{"formula": "Sc2HfCu4Si4", "sg": "Immm", "xc": "r2SCAN meta-GGA", "worst-axis resistivity scaling figure of merit ρ0 × λ [×10⁻¹⁶ Ω m²]": 27.7}